{"formula": "tetragonal In2GaBAs4", "sg": "No. 121", "xc": "PBEsol", "unit cell volume [Å³]": 360.2, "number of atoms in the cell": 16}
{"formula": "monoclinic NaFe2O3", "sg": "No. 8", "xc": "r²SCAN+U", "unit cell volume (12 atoms) [Å³]": 125.8}
{"formula": "hexagonal NiGa", "sg": "No. 191", "xc": "r²SCAN+rVV10", "unit cell volume (Z = 3) [Å³]": 82.38, "volume per atom [Å³]": 13.73}
{"formula": "huntite-type YGa3(BO3)4", "xc": "r²SCAN", "unit cell volume (hexagonal axes) [Å³]": 574.8, "number of formula units Z": 3}
{"formula": "monoclinic La2PbI2", "sg": "No. 12", "xc": "MACE-MPA-0+D3(BJ) (machine-learned potential)", "unit cell volume [Å³]": 389.0, "number of formula units Z": 2}
{"formula": "tetragonal Ba2Ca6ZnAg3", "sg": "No. 107", "xc": "HISS", "unit cell volume (24 atoms) [Å³]": 847.6}
{"formula": "tetragonal K2IClF2", "sg": "No. 107", "xc": "HSE06", "unit cell volume (Z = 2) [Å³]": 314.7}
{"formula": "tetragonal AgCu9", "sg": "No. 83", "xc": "SevenNet-l3i5 (machine-learned potential)", "unit cell volume [Å³]": 124.5, "number of formula units Z": 1}
{"formula": "tetragonal Li3Ga3Ge", "sg": "No. 115", "xc": "r²SCAN", "unit cell volume [Å³]": 112.5, "number of formula units Z": 1}
{"formula": "SrZn2Sb2O8", "sg": "P-3", "xc": "r²SCAN", "unit cell volume [Å³]": 223.1, "number of formula units Z": 1, "volume per atom [Å³]": 17.17}
{"formula": "cubic Cu3TaTe4", "sg": "No. 215", "xc": "r²SCAN+rVV10", "unit cell volume (Z = 1) [Å³]": 205.4}
{"formula": "1T-HfSe2", "sg": "No. 164", "xc": "optB88-vdW", "unit cell volume (Z = 1) [Å³]": 76.92, "volume per atom [Å³]": 25.64}